Calculated properties

r2SCAN run on zinc oxide (ZnO) [P6_3mc] finished: maximum e33 over all directions = 1.12 C/m², maximum longitudinal piezoelectric strain constant = 9.2 pC/N, max. piezo charge constant d (shear mode) = 13.8 pC/N, hydrostatic piezoelectric strain coefficient (magnitude) = 0.0 pC/N, maximum longitudinal piezoelectric voltage coefficient g33* = 93.1 mV m/N, square of the maximum thickness-mode electromechanical coupling factor = 6.2 %
r²SCAN+rVV10 and r²SCAN run on Al2BiAs [I-42d] finished: maximum e33 over all directions = 0.17 C/m², maximum longitudinal piezoelectric strain constant = 1.9 pC/N, max. piezo charge constant d (shear mode) = 3.5 pC/N, hydrostatic piezoelectric strain coefficient (magnitude) = 0.0 pC/N, maximum longitudinal piezoelectric voltage coefficient g33* = 16.4 mV m/N, square of the maximum thickness-mode electromechanical coupling factor = 0.2 %
r2SCAN run on HgBeSe2 [I-42d] finished: maximum e33 over all directions = 0.15 C/m², maximum longitudinal piezoelectric strain constant = 2.0 pC/N, max. piezo charge constant d (shear mode) = 6.2 pC/N, hydrostatic piezoelectric strain coefficient (magnitude) = 0.0 pC/N, maximum longitudinal piezoelectric voltage coefficient g33* = 14.8 mV m/N, square of the maximum thickness-mode electromechanical coupling factor = 0.1 %
r2SCAN run on silver copper indium sulfide (AgCuIn2S4) [I-42m] finished: maximum e33 over all directions = 0.31 C/m², maximum longitudinal piezoelectric strain constant = 5.2 pC/N, max. piezo charge constant d (shear mode) = 10.2 pC/N, hydrostatic piezoelectric strain coefficient (magnitude) = 0.0 pC/N, maximum longitudinal piezoelectric voltage coefficient g33* = 49.3 mV m/N, square of the maximum thickness-mode electromechanical coupling factor = 0.9 %
r2SCAN run on Cu2ZnSiTe3S [Cm] finished: maximum e33 over all directions = 0.15 C/m², maximum longitudinal piezoelectric strain constant = 1.7 pC/N, max. piezo charge constant d (shear mode) = 2.6 pC/N, hydrostatic piezoelectric strain coefficient (magnitude) = 1.2 pC/N, maximum longitudinal piezoelectric voltage coefficient g33* = 15.7 mV m/N, square of the maximum thickness-mode electromechanical coupling factor = 0.2 %
r2SCAN run on Cu2InAlSeS3 [P1] finished: maximum e33 over all directions = 0.26 C/m², maximum longitudinal piezoelectric strain constant = 3.0 pC/N, max. piezo charge constant d (shear mode) = 5.2 pC/N, hydrostatic piezoelectric strain coefficient (magnitude) = 0.5 pC/N, maximum longitudinal piezoelectric voltage coefficient g33* = 34.4 mV m/N, square of the maximum thickness-mode electromechanical coupling factor = 0.6 %
r²SCAN+rVV10 and r²SCAN run on bismuth aluminum sulfide (Bi3AlS6) [Cmc2_1] finished: maximum e33 over all directions = 1.45 C/m², maximum longitudinal piezoelectric strain constant = 33.4 pC/N, max. piezo charge constant d (shear mode) = 76.5 pC/N, hydrostatic piezoelectric strain coefficient (magnitude) = 16.2 pC/N, maximum longitudinal piezoelectric voltage coefficient g33* = 60.6 mV m/N, square of the maximum thickness-mode electromechanical coupling factor = 3.4 %
r²SCAN+rVV10 and r²SCAN run on silver mercury iodide (Ag2HgI4) [P-42m] finished: maximum e33 over all directions = 0.39 C/m², maximum longitudinal piezoelectric strain constant = 25.8 pC/N, max. piezo charge constant d (shear mode) = 51.3 pC/N, hydrostatic piezoelectric strain coefficient (magnitude) = 0.0 pC/N, maximum longitudinal piezoelectric voltage coefficient g33* = 274 mV m/N, square of the maximum thickness-mode electromechanical coupling factor = 5.9 %
r2SCAN run on lanthanum yttrium oxide (LaY3O6) [C2] finished: maximum e33 over all directions = 0.21 C/m², maximum longitudinal piezoelectric strain constant = 1.1 pC/N, max. piezo charge constant d (shear mode) = 1.9 pC/N, hydrostatic piezoelectric strain coefficient (magnitude) = 0.9 pC/N, maximum longitudinal piezoelectric voltage coefficient g33* = 9.1 mV m/N, square of the maximum thickness-mode electromechanical coupling factor = 0.2 %
r²SCAN+U and HSE06 run on CaLaFeSnO6 [Pc] finished: maximum e33 over all directions = 0.21 C/m², maximum longitudinal piezoelectric strain constant = 1.6 pC/N, max. piezo charge constant d (shear mode) = 2.6 pC/N, hydrostatic piezoelectric strain coefficient (magnitude) = 0.5 pC/N, maximum longitudinal piezoelectric voltage coefficient g33* = 8.2 mV m/N, square of the maximum thickness-mode electromechanical coupling factor = 0.1 %
r²SCAN+rVV10 and r²SCAN run on CsTmSiS4 [P2_12_12_1] finished: maximum e33 over all directions = 0.00 C/m², maximum longitudinal piezoelectric strain constant = 0.4 pC/N, max. piezo charge constant d (shear mode) = 3.5 pC/N, hydrostatic piezoelectric strain coefficient (magnitude) = 0.0 pC/N, maximum longitudinal piezoelectric voltage coefficient g33* = 5.1 mV m/N, square of the maximum thickness-mode electromechanical coupling factor = 0.0 %
r2SCAN run on calcium yttrium hafnium oxide (CaY2HfO6) [R3] finished: maximum e33 over all directions = 0.71 C/m², maximum longitudinal piezoelectric strain constant = 4.0 pC/N, max. piezo charge constant d (shear mode) = 3.8 pC/N, hydrostatic piezoelectric strain coefficient (magnitude) = 3.8 pC/N, maximum longitudinal piezoelectric voltage coefficient g33* = 30.0 mV m/N, square of the maximum thickness-mode electromechanical coupling factor = 2.1 %
r2SCAN run on scandium zirconium oxide (Sc4Zr3O12) [P1] finished: maximum e33 over all directions = 0.11 C/m², maximum longitudinal piezoelectric strain constant = 0.5 pC/N, max. piezo charge constant d (shear mode) = 1.2 pC/N, hydrostatic piezoelectric strain coefficient (magnitude) = 0.4 pC/N, maximum longitudinal piezoelectric voltage coefficient g33* = 2.3 mV m/N, square of the maximum thickness-mode electromechanical coupling factor = 0.0 %
r²SCAN and HSE06 run on silver bismuth copper fluoride (AgBiCu2F8) [I422] finished: maximum e33 over all directions = 0.00 C/m², maximum longitudinal piezoelectric strain constant = 0.0 pC/N, hydrostatic piezoelectric strain coefficient (magnitude) = 0.0 pC/N, maximum longitudinal piezoelectric voltage coefficient g33* = 0.0 mV m/N, square of the maximum thickness-mode electromechanical coupling factor = 0.0 %, maximum effective transverse piezoelectric stress constant of a clamped thin film = 0.51 C/m²
r2SCAN run on magnesium zinc oxide (MgZn4O5) [P3m1] finished: maximum e33 over all directions = 1.37 C/m², maximum longitudinal piezoelectric strain constant = 13.2 pC/N, max. piezo charge constant d (shear mode) = 17.5 pC/N, hydrostatic piezoelectric strain coefficient (magnitude) = 0.9 pC/N, maximum longitudinal piezoelectric voltage coefficient g33* = 129 mV m/N, square of the maximum thickness-mode electromechanical coupling factor = 10.7 %
r²SCAN+rVV10 and r²SCAN run on BaSiAs2 [I-42d] finished: maximum e33 over all directions = 0.35 C/m², maximum longitudinal piezoelectric strain constant = 5.8 pC/N, max. piezo charge constant d (shear mode) = 19.1 pC/N, hydrostatic piezoelectric strain coefficient (magnitude) = 0.0 pC/N, maximum longitudinal piezoelectric voltage coefficient g33* = 40.0 mV m/N, square of the maximum thickness-mode electromechanical coupling factor = 1.2 %
r2SCAN run on Ca4MgAl2Si3O14 [P1] finished: maximum e33 over all directions = 0.31 C/m², maximum longitudinal piezoelectric strain constant = 3.4 pC/N, max. piezo charge constant d (shear mode) = 9.3 pC/N, hydrostatic piezoelectric strain coefficient (magnitude) = 2.1 pC/N, maximum longitudinal piezoelectric voltage coefficient g33* = 36.4 mV m/N, square of the maximum thickness-mode electromechanical coupling factor = 0.6 %
r2SCAN run on MgGa2SiAs4 [I-42m] finished: maximum e33 over all directions = 0.07 C/m², maximum longitudinal piezoelectric strain constant = 0.7 pC/N, max. piezo charge constant d (shear mode) = 1.2 pC/N, hydrostatic piezoelectric strain coefficient (magnitude) = 0.0 pC/N, maximum longitudinal piezoelectric voltage coefficient g33* = 6.0 mV m/N, square of the maximum thickness-mode electromechanical coupling factor = 0.0 %
r²SCAN+U and PBEsol+U run on zinc cobalt oxide (Zn4CoO5) [P3m1] finished: maximum e33 over all directions = 1.20 C/m², maximum longitudinal piezoelectric strain constant = 11.4 pC/N, max. piezo charge constant d (shear mode) = 16.3 pC/N, hydrostatic piezoelectric strain coefficient (magnitude) = 0.1 pC/N, maximum longitudinal piezoelectric voltage coefficient g33* = 103 mV m/N, square of the maximum thickness-mode electromechanical coupling factor = 6.8 %
r2SCAN run on weberite Pb2Sb2O7 [Ima2] finished: maximum e33 over all directions = 0.39 C/m², maximum longitudinal piezoelectric strain constant = 2.0 pC/N, max. piezo charge constant d (shear mode) = 3.8 pC/N, hydrostatic piezoelectric strain coefficient (magnitude) = 2.1 pC/N, maximum longitudinal piezoelectric voltage coefficient g33* = 10.9 mV m/N, square of the maximum thickness-mode electromechanical coupling factor = 0.3 %
r²SCAN and HSE06 run on orthorhombic MnGeN2 finished: maximum e33 over all directions = 0.60 C/m², maximum longitudinal piezoelectric strain constant = 3.4 pC/N, max. piezo charge constant d (shear mode) = 5.0 pC/N, hydrostatic piezoelectric strain coefficient (magnitude) = 0.6 pC/N, maximum longitudinal piezoelectric voltage coefficient g33* = 34.2 mV m/N, square of the maximum thickness-mode electromechanical coupling factor = 1.2 %
r2SCAN run on Sn2GeSi [I-42d] finished: maximum e33 over all directions = 0.03 C/m², maximum longitudinal piezoelectric strain constant = 0.3 pC/N, max. piezo charge constant d (shear mode) = 0.6 pC/N, hydrostatic piezoelectric strain coefficient (magnitude) = 0.0 pC/N, maximum longitudinal piezoelectric voltage coefficient g33* = 2.1 mV m/N, square of the maximum thickness-mode electromechanical coupling factor = 0.0 %
r²SCAN and HSE06 run on calcium ruthenium oxide (Ca4Ru6O19) [I23] finished: maximum e33 over all directions = 0.63 C/m², maximum longitudinal piezoelectric strain constant = 14.9 pC/N, max. piezo charge constant d (shear mode) = 25.9 pC/N, hydrostatic piezoelectric strain coefficient (magnitude) = 0.0 pC/N, maximum longitudinal piezoelectric voltage coefficient g33* = 64.6 mV m/N, square of the maximum thickness-mode electromechanical coupling factor = 1.3 %
r2SCAN run on Ag2CdGeS4 [I-42m] finished: maximum e33 over all directions = 0.34 C/m², maximum longitudinal piezoelectric strain constant = 8.0 pC/N, max. piezo charge constant d (shear mode) = 15.9 pC/N, hydrostatic piezoelectric strain coefficient (magnitude) = 0.0 pC/N, maximum longitudinal piezoelectric voltage coefficient g33* = 89.6 mV m/N, square of the maximum thickness-mode electromechanical coupling factor = 1.5 %